Calculated properties

BKS (force field) gives α-quartz SiO2 (P3121) a unit cell volume (9 atoms) of 114.5 Å³.

DFT (PBEsol) gives rhombohedral CaZn3O4 (#166) a unit cell volume (hexagonal axes) of 254.3 Å³ and a number of formula units Z of 3.

DFT (PBE) predicts that NiAs-type molybdenum mononitride (#194) has a volume of the unit cell (Z = 2) of 40.20 Å³.

rigid-ion Morse (force field) predicts that monoclinic SnSiO4 (#3) has a cell volume V of 288.6 Å³, a number of formula units Z of 3 and a volume per atom of 16.03 Å³.